First-principles data

PtAuIn3 (P2/c), 2 + 2 superlattice by DFT-r2SCAN -> density of electronic states g(E) within roughly 0.4 eV on either side of the Fermi level 0.298 states/eV per atom
NiRh3 (Fmmm) by DFT (LDA) -> density of electronic states g(E) within roughly 0.4 eV on either side of the Fermi level 1.582 states/eV per atom, largest on-site spin moment 0.000 Bohr magnetons
PdCo3Fe4 (I4/mmm) by DFT-HSE06 -> density of electronic states g(E) within roughly 0.4 eV on either side of the Fermi level 0.305 states/eV per atom, degree of spin polarisation around E_F -30.06 %, largest on-site spin moment 3.333 Bohr magnetons
AlGaNP (P-4m2), substitutional Pb on the Al site (Pb_{Al}), substitution level 1/8 by DFT-PBEsol -> density of electronic states g(E) within roughly 0.4 eV on either side of the Fermi level 0.078 states/eV per atom
Pu2LaB6C3 (R-3m) by DFT-PBEsol (remark: not the ground state) -> density of electronic states g(E) within roughly 0.4 eV on either side of the Fermi level 0.970 states/eV per atom, degree of spin polarisation around E_F 70.92 %, highest Gamma-point phonon wavenumber of the calculated cell 1355 1/cm, largest on-site spin moment 4.140 Bohr magnetons, E_mix (ref. PuB2C and LaB2C, both R-3m) -5.907 meV atom⁻¹
Ta5NbN6 (I4/mmm) by r2SCAN+SOC -> density of electronic states g(E) within roughly 0.4 eV on either side of the Fermi level 0.618 states/eV per atom
TaHfN (P4/nmm) by DFT-r2SCAN -> density of electronic states g(E) within roughly 0.4 eV on either side of the Fermi level 0.435 states/eV per atom, highest Gamma-point phonon wavenumber of the calculated cell 588.2 1/cm
Al2NAs (P3m1) by DFT-r2SCAN -> density of electronic states g(E) within roughly 0.4 eV on either side of the Fermi level 0.075 states/eV per atom
Al5CuMoW (P4/mmm), substitutional Hf on the W site (Hf_{W}), substitution level 1/4 by DFT-PBEsol -> density of electronic states g(E) within roughly 0.4 eV on either side of the Fermi level 0.290 states/eV per atom
Nb3Mo3CuAl (R3), Au substituting for Cu, 1 in 4 by r2SCAN+SOC -> density of electronic states g(E) within roughly 0.4 eV on either side of the Fermi level 1.005 states/eV per atom
Hf3SnC2 (P63/mmc), on the lattice of Hf3GaC2 by DFT-PBEsol -> density of electronic states g(E) within roughly 0.4 eV on either side of the Fermi level 0.233 states/eV per atom
Al5W2 (P4/mbm) by mBEEF -> density of electronic states g(E) within roughly 0.4 eV on either side of the Fermi level 0.423 states/eV per atom
Fe6Co5Pt (P-3m1), Ru substituting for Fe (next to 8 Co and 6 Fe), 1 in 18 by DFT-PBEsol -> density of electronic states g(E) within roughly 0.4 eV on either side of the Fermi level 0.929 states/eV per atom, degree of spin polarisation around E_F -55.97 %, total spin moment per cell 75 Bohr magnetons, largest on-site spin moment 2.823 Bohr magnetons
LaMnPtGe2 (I-4m2), -3% biaxial strain in the (001) plane by DFT-r2SCAN -> density of electronic states g(E) within roughly 0.4 eV on either side of the Fermi level 0.400 states/eV per atom, largest on-site spin moment 3.920 Bohr magnetons, elastic strain energy 21.22 meV atom⁻¹, mean in-plane normal stress in the tension-positive convention -5.901 GPa
In3B3N4P2 (Amm2), under 5 GPa by vdW-DF-cx (remark: doubtful) -> density of electronic states g(E) within roughly 0.4 eV on either side of the Fermi level 0.200 states/eV per atom
Zr6ScN8 (Fm-3m), neutral N vacancy (V_{N}) (6-fold site), periodic cell with 30 atoms by DFT-r2SCAN -> density of electronic states g(E) within roughly 0.4 eV on either side of the Fermi level 0.176 states/eV per atom
Pt3Fe2 (Fdd2), neutral Pt vacancy (V_{Pt}) (site 2 of 2), periodic cell with 30 atoms by DFT-r2SCAN -> density of electronic states g(E) within roughly 0.4 eV on either side of the Fermi level 0.642 states/eV per atom, degree of spin polarisation around E_F -50.54 %, total spin moment per cell 45.88 Bohr magnetons, largest on-site spin moment 3.427 Bohr magnetons
Mo4TaSe10 (P1) by r2SCAN+D3(BJ) -> density of electronic states g(E) within roughly 0.4 eV on either side of the Fermi level 0.333 states/eV per atom
Pt6MoMg (P4/mmm), substitutional Cd on the Mg site (Cd_{Mg}), substitution level 1/4 by DFT-HSE06 -> density of electronic states g(E) within roughly 0.4 eV on either side of the Fermi level 0.472 states/eV per atom
HfZrNiGa3 (R3m) by DFT-PBEsol -> density of electronic states g(E) within roughly 0.4 eV on either side of the Fermi level 0.776 states/eV per atom, highest Gamma-point phonon wavenumber of the calculated cell 302.4 1/cm, E_mix (ref. Hf2NiGa3 and Zr2NiGa3, both R-3m) 1.415 meV atom⁻¹
LaYPt4Ni6 (Immm), no spin by DFT-r2SCAN -> density of electronic states g(E) within roughly 0.4 eV on either side of the Fermi level 0.997 states/eV per atom, energy with respect to the ferromagnetically initialized state 42.57 meV per Ni atom
Ga4Pd2La2SiGe (Pmm2), (1+1) SL by SCAN -> density of electronic states g(E) within roughly 0.4 eV on either side of the Fermi level 0.257 states/eV per atom
SnIn2FeO6 (R-3), FM spin arrangement by BEEF-vdW -> density of electronic states g(E) within roughly 0.4 eV on either side of the Fermi level 0.327 states/eV per atom, degree of spin polarisation around E_F -90.97 %, largest on-site spin moment 3.698 Bohr magnetons
Ir4NbMg3 (I41/amd) by DFT-HSE06 -> density of electronic states g(E) within roughly 0.4 eV on either side of the Fermi level 0.239 states/eV per atom